{"formula": "Li6SeBr2Cl2", "sg": "C2/m", "xc": "r2SCAN", "CBM effective mass [mₑ]": 0.48}